Calculated properties

K2Zn2Si8O19 (C2) by r2SCAN (remark: signs depend on the cell's orientation) → second-harmonic coefficient (d22) -0.32 pm/V, second-harmonic coefficient (d23) 0.27 pm/V, second-harmonic coefficient (d16) 0.12 pm/V, second-harmonic coefficient (d14) -0.01 pm/V
P2TeS6 (R3) by r2SCAN (remark: signs depend on the cell's orientation) → second-harmonic coefficient (d22) -41.4 pm/V, second-harmonic coefficient (d33) 21.6 pm/V, second-harmonic coefficient (d11) 2.53 pm/V, second-harmonic coefficient (d31) 0.74 pm/V